Computed values

Ta₃NbW₂Zn₂ (I4mm) by PBEsol => density of states within about 0.4 eV of the Fermi level 0.496 states/eV per atom, shear modulus (Hill average) 95.65 GPa, Young's modulus (Hill average) 248.8 GPa, highest zone-centre vibration of the computed cell 231.8 cm⁻¹, energy of mixing from Nb2WZn and Ta2WZn in the P4/mmm structure 0.184 meV/atom, Poisson's ratio (Hill average) 0.301
SrAg₃Al (Cmcm) by r²SCAN => mean Bader basin volume (Sr) 19.5 Å³, mean Bader basin volume (Ag) 25.1 Å³, mean Bader basin volume (Al) 13.7 Å³
LaNiCu (Pmma) by r²SCAN => shear modulus 16.1 GPa, Young's modulus 45.3 GPa, Poisson ratio 0.41, density 7.27 g/cm³, hydrostatic bulk modulus 77.6 GPa, universal anisotropy index 0.58
CuV2F12, O substituting for F (site 6 of 6) in a sheet, 2.08% O by r²SCAN => net spin moment of the cell 5 μB, largest spin moment on one atom 1.152 μB
LaScO₂S (P4mm) by WC => volume 17.9 Å³/atom
TlNiCo3O8 (C2/m) by r²SCAN+U => electron mass (along b) 0.63 m_e, electron mass (at 3° from a) 0.74 m_e, electron mass (at 3° from the normal to the ab plane) 7.0 m_e
4H-silicon carbide, Pd interstitial by r²SCAN with HSE06 band edges (remark: further charges may be stable) => transition level above valence band (+2/+1) 0.40 eV, transition level below conduction band (+2/+1) 2.74 eV, transition level above valence band (+1/0) 1.16 eV, transition level below conduction band (+1/0) 1.98 eV
NiPdSi (P6̄2m), electron carriers by r²SCAN+SOC (remark: The undoped crystal's own electrons and holes change the coefficient by 10 μV/K or more up to 10²¹ per cm³ at 300 K, up to 10²¹ at 600 K and up to 10²¹ at 900 K, and the second set's often at heavier doping and lower temperature too. Those values, of which some even have their sign reversed, hang on the overlap, and on giving electrons and holes the same relaxation time) => Seebeck coefficient at 900 K (doping 1e+18 per cm³) 23 μV/K, Seebeck coefficient at 900 K (doping 1e+19 per cm³) 23 μV/K, Seebeck coefficient at 900 K (doping 1e+20 per cm³) 23 μV/K, Seebeck coefficient at 900 K (doping 1e+21 per cm³) 21 μV/K